At the DFT (r2SCAN) level, L12 Ir3Ti (300 K) shows a cubic forces at classical thermal displacements percent of harmonic of 13, a four phonon percent of heat carrying phonons scattering of 6 and a tunnelling percent of conductivity of 1.